DFT results

1. cubic perovskite CsCdCl3: r2SCAN+rVV10 vibrational entropy S_vib at T = 50 K 42.5 J/(mol K), vibrational entropy S_vib at T = 100 K 99.5 J/(mol K), vibrational entropy S_vib at T = 200 K 175.0 J/(mol K), vibrational entropy S_vib at T = 298 K 222.0 J/(mol K), vibrational entropy S_vib at T = 600 K 308.0 J/(mol K), vibrational entropy S_vib at T = 1000 K 371.0 J/(mol K)
2. ordered NbW0.5Mo0.5 in Pmmm, No. 47: DFT (PBEsol) lowest zone-center optical phonon frequency (negative if imaginary) 161.7 cm-1, average linear thermal expansion coefficient at 300 K 5.575 10⁻⁶/K, Grüneisen parameter at 300 K 1.685, C_p at 300 K 47.84 J/(mol K), 298.15 K entropy 60.78 J/(mol K)
3. Mg2Ir5SnB2 in P4/mbm, No. 127: r2SCAN meta-GGA hull distance 0.0 meV atom⁻¹, cohesion energy 5.95 eV atom⁻¹, DOS at the Fermi level 0.13 per eV per atom, bare Sommerfeld coefficient 3.0 mJ/(mol K²), density 13.92 g/cm3, energy of formation including the spin-orbit interaction -0.455 eV atom⁻¹
4. Cu9Al4 with Co on 14 of 36 Cu sites: r2SCAN meta-GGA (remark: it fails the test of stability) volume change on formation from the elements -4.35 %, formation enthalpy ΔH_f -0.202 eV/atom, energy relative to the lowest-energy decomposition products 0.12 eV/atom
5. Ca5As4 in Cmce, No. 64: r2SCAN+rVV10 vibrational entropy S_vib at T = 50 K 28.8 J/(mol K), vibrational entropy S_vib at T = 100 K 104.4 J/(mol K), vibrational entropy S_vib at T = 200 K 228.6 J/(mol K), vibrational entropy S_vib at T = 298 K 311.4 J/(mol K), vibrational entropy S_vib at T = 600 K 464.4 J/(mol K), vibrational entropy S_vib at T = 1000 K 577.8 J/(mol K)
6. BaNi4Si12 in Im-3: r2SCAN meta-GGA hull distance 250 meV atom⁻¹, cohesion energy 4.59 eV atom⁻¹, DOS at the Fermi level 0.37 per eV per atom, bare Sommerfeld coefficient 14.8 mJ/(mol K²), density 4.36 g/cm3
7. Sr3Fe3SbSi2O14 in P321, No. 150: r2SCAN+U vibrational entropy S_vib at T = 50 K 41 J/(mol K), vibrational entropy S_vib at T = 100 K 136 J/(mol K), vibrational entropy S_vib at T = 200 K 320 J/(mol K), vibrational entropy S_vib at T = 298 K 472 J/(mol K), vibrational entropy S_vib at T = 600 K 805 J/(mol K), vibrational entropy S_vib at T = 1000 K 1079 J/(mol K)
8. Mn2AuS4 in Fd-3m, No. 227: r2SCAN meta-GGA hull distance 47 meV atom⁻¹, cohesion energy 3.74 eV atom⁻¹, DOS at the Fermi level 0.43 per eV per atom, bare Sommerfeld coefficient 7.14 mJ/(mol K²), density 5.50 g/cm3, energy of formation including the spin-orbit interaction -0.646 eV atom⁻¹
9. Ta2CrFe in Fm-3m, +2% biaxial strain in the (001) plane: PBEsol+DMFT electronic heat capacity coefficient 6.128 mJ/(mol K²)
10. YPt4GaAl2 in R-3m, No. 166: r2SCAN meta-GGA hull distance 86 meV atom⁻¹, cohesion energy 5.66 eV atom⁻¹, DOS at the Fermi level 0.20 per eV per atom, bare Sommerfeld coefficient 3.84 mJ/(mol K²), density 12.19 g/cm3, energy of formation including the spin-orbit interaction -1.018 eV atom⁻¹
11. Sc8FeSn2 in Immm: r2SCAN meta-GGA hull distance 65 meV atom⁻¹, cohesion energy 4.27 eV atom⁻¹, DOS at the Fermi level 0.75 per eV per atom, bare Sommerfeld coefficient 19.5 mJ/(mol K²), density 4.49 g/cm3, energy of formation including the spin-orbit interaction -0.328 eV atom⁻¹
12. Bi2(SeO3)2(SeO4) in C2/c, No. 15: r2SCAN meta-GGA constant-volume heat capacity at 50 K 81 J/(mol K), constant-volume heat capacity at 100 K 154 J/(mol K), constant-volume heat capacity at 200 K 240 J/(mol K), constant-volume heat capacity at 298 K 288 J/(mol K), constant-volume heat capacity at 600 K 345 J/(mol K), constant-volume heat capacity at 1000 K 363 J/(mol K)
13. Mg4AgGa in C2/m, No. 12: r2SCAN meta-GGA hull distance 50 meV atom⁻¹, cohesion energy 2.20 eV atom⁻¹, DOS at the Fermi level 0.32 per eV per atom, bare Sommerfeld coefficient 4.56 mJ/(mol K²), density 3.84 g/cm3
14. rock-salt YAs in Fm-3m, No. 225: r2SCAN meta-GGA constant-volume heat capacity at 50 K 14.0 J/(mol K), constant-volume heat capacity at 100 K 33.8 J/(mol K), constant-volume heat capacity at 200 K 45.0 J/(mol K), constant-volume heat capacity at 298 K 47.6 J/(mol K), constant-volume heat capacity at 600 K 49.2 J/(mol K), constant-volume heat capacity at 1000 K 49.6 J/(mol K)
15. Ti5WIr4 in P4/mmm, No. 123: r2SCAN meta-GGA hull distance 78 meV atom⁻¹, cohesion energy 6.74 eV atom⁻¹, DOS at the Fermi level 0.84 per eV per atom, bare Sommerfeld coefficient 19.7 mJ/(mol K²), density 13.13 g/cm3, energy of formation including the spin-orbit interaction -0.745 eV atom⁻¹
16. Sr6Zn5 in Immm, No. 71: r2SCAN meta-GGA hull distance 52 meV atom⁻¹, cohesion energy 1.78 eV atom⁻¹, DOS at the Fermi level 0.65 per eV per atom, bare Sommerfeld coefficient 16.8 mJ/(mol K²), density 4.02 g/cm3
17. Cu3Al in Pmmn, No. 59: r2SCAN meta-GGA hull distance 0.0 meV atom⁻¹, cohesion energy 4.02 eV atom⁻¹, DOS at the Fermi level 0.32 per eV per atom, bare Sommerfeld coefficient 3.00 mJ/(mol K²), density 7.50 g/cm3
18. CaAu7In2Si2 in C2/m, No. 12: r2SCAN meta-GGA hull distance 95 meV atom⁻¹, cohesion energy 3.59 eV atom⁻¹, DOS at the Fermi level 0.35 per eV per atom, bare Sommerfeld coefficient 10.0 mJ/(mol K²), density 11.09 g/cm3, energy of formation including the spin-orbit interaction -0.247 eV atom⁻¹
19. FeAu3O6 in C2/m: r2SCAN+U vibrational entropy S_vib at T = 50 K 19 J/(mol K), vibrational entropy S_vib at T = 100 K 63 J/(mol K), vibrational entropy S_vib at T = 200 K 146 J/(mol K), vibrational entropy S_vib at T = 298 K 214 J/(mol K), vibrational entropy S_vib at T = 600 K 363 J/(mol K), vibrational entropy S_vib at T = 1000 K 484 J/(mol K)
20. K3CaIr2O9 in P63/mmc, No. 194: r2SCAN meta-GGA hull distance 0.0 meV atom⁻¹, cohesion energy 4.46 eV atom⁻¹, DOS at the Fermi level 0.36 per eV per atom, bare Sommerfeld coefficient 12.8 mJ/(mol K²), density 5.10 g/cm3, energy of formation including the spin-orbit interaction -1.509 eV atom⁻¹
21. LaRhTeO6 in P-31c, No. 163: r2SCAN meta-GGA vibrational entropy S_vib at T = 50 K 13.5 J/(mol K), vibrational entropy S_vib at T = 100 K 45.0 J/(mol K), vibrational entropy S_vib at T = 200 K 112.5 J/(mol K), vibrational entropy S_vib at T = 298 K 171.9 J/(mol K), vibrational entropy S_vib at T = 600 K 305.1 J/(mol K), vibrational entropy S_vib at T = 1000 K 414.0 J/(mol K)
22. ZrPd12In3 in P4/mmm, No. 123: r2SCAN meta-GGA hull distance 17 meV atom⁻¹, cohesion energy 4.47 eV atom⁻¹, DOS at the Fermi level 0.56 per eV per atom, bare Sommerfeld coefficient 21.3 mJ/(mol K²), density 11.11 g/cm3
23. BaPdIn6 in P4/mmm, No. 123: r2SCAN meta-GGA hull distance 12 meV atom⁻¹, cohesion energy 3.06 eV atom⁻¹, DOS at the Fermi level 0.30 per eV per atom, bare Sommerfeld coefficient 5.68 mJ/(mol K²), density 7.28 g/cm3
24. Y2Al3Sn in Pmm2, No. 25: r2SCAN meta-GGA hull distance 79 meV atom⁻¹, cohesion energy 4.23 eV atom⁻¹, DOS at the Fermi level 0.39 per eV per atom, bare Sommerfeld coefficient 5.52 mJ/(mol K²), density 4.55 g/cm3, energy of formation including the spin-orbit interaction -0.518 eV atom⁻¹